## intermetallic Ti3VW (P-1)
r2SCAN meta-GGA results
E_f: 0.03 eV per atom

## intermetallic Ba3Sr2Mg3 (Immm)
r2SCAN meta-GGA results
E_f: -0.03 eV per atom

## francium rubidium silver antimonide (FrRb2Ag3Sb2) (R-3m)
r2SCAN meta-GGA results
E_f: -0.43 eV per atom

## Hf1 N2 O1 Zr1 (Ibca)
r2SCAN meta-GGA results
E_f: -2.43 eV per atom

## Ba4Ir3O10 (Cmce)
r2SCAN meta-GGA results
E_f: -1.97 eV per atom

## Ba3Pd2Ag7 (R-3m)
r2SCAN meta-GGA results
E_f: -0.23 eV per atom

## Heusler Ru2TiSi
PET-MAD (a learned potential that was trained on r2SCAN), at its own relaxed structure and not DFT's results
E_f: -0.97 eV per atom

## calcium lanthanum cobalt arsenide (CaLaCo4As4) (P4/mmm)
HSE06 hybrid DFT results
remark: doubtful: it includes the strain energy of another functional's geometry
E_f: -0.62 eV per atom

## Au1 B1 F5 (P4/n)
PET-MAD-S 1.6 (machine-learned potential) results
remark: doubtful: it includes the strain energy of another functional's geometry
E_f: -2.12 eV per atom

## calcium platinum oxide (CaPt2O4) (P42/mmc)
r2SCAN meta-GGA results
E_f: -1.33 eV per atom

## C1 Cr1 Fe2 Sn1 (P4/mmm)
HSE06 hybrid DFT results
remark: doubtful
E_f: 0.16 eV per atom

## platinum tin molybdenum selenide (PtSnMoSe6) (P3m1)
MACE-MPA-0 (machine-learned potential) results
remark: doubtful: it includes the strain energy of another functional's geometry
E_f: -0.31 eV per atom

## MgIn2Sc3Cu6 (Immm)
PET-OMat-S (machine-learned potential) results
E_f: -0.29 eV per atom

## Ag2V3S6Se (P-62m)
DFT-LDA results
remark: doubtful: it includes the strain energy of another functional's geometry
E_f: -0.92 eV per atom

## intermetallic Ru5CuGa4 (P4/mmm)
DFT (PBEsol) results
E_f: -0.15 eV per atom

## strontium calcium phosphide (SrCa2P2) (P-3m1)
DFT (PBEsol) results
E_f: -1.16 eV per atom

## cesium plutonium bromide (Cs3PuBr7) (Cm)
r2SCAN+rVV10 results
E_f: -1.86 eV per atom

## As1 Bi1 Cs3 K2 Rb1 (P3m1), superlattice, 1/1 stacking
OFR2 results
remark: doubtful: it includes the strain energy of another functional's geometry
E_f: -0.39 eV per atom

## Hf2Rh2Zn (P4/mbm)
PET-OMat-S (machine-learned potential) results
E_f: -0.63 eV per atom

## intermetallic BaCa2LaRh (P4/mmm)
r2SCAN meta-GGA results
E_f: -0.30 eV per atom

## sodium lithium hafnium oxide (Na2Li2HfO4) (C2/m)
r2SCAN+D3(BJ)-ATM results
remark: doubtful: it includes the strain energy of another functional's geometry
E_f: -2.57 eV per atom

## Se1 Sr9 Te2 (C2/m)
r2SCAN meta-GGA results
E_f: -0.97 eV per atom

## barium palladium tin antimonide (BaPd2SnSb) (P4/nmm)
r2SCAN meta-GGA results
E_f: -0.83 eV per atom

## LaZrPd6 (P4/mmm)
r2SCAN meta-GGA results
E_f: -0.83 eV per atom

## copper germanide (CuGe2) (Fm-3m)
r2SCAN meta-GGA results
E_f: 0.20 eV per atom

## strontium magnesium gold silicide (SrMgAu2Si2) (P-3m1)
TM results
E_f: -0.46 eV per atom

## TaRu (P4/mmm)
r2SCAN meta-GGA results
E_f: -0.35 eV per atom

## intermetallic TaPtZn2 (P4mm)
PET-OMat-S (machine-learned potential) results
E_f: -0.32 eV per atom

## barium gold aluminum silicide (Ba2Au6AlSi) (Immm)
r2SCAN meta-GGA results
E_f: -0.59 eV per atom

## As1 Cd4 K1 P2 (R-3m)
r2SCAN+rVV10 results
E_f: -0.31 eV per atom

## GaVO4 (Cmcm)
vdW-DF-C09 results
E_f: -2.42 eV per atom

## Ag1 Au2 Cu1 In4 Te8 (Amm2)
rVV10 results
remark: doubtful: it includes the strain energy of another functional's geometry
E_f: -0.18 eV per atom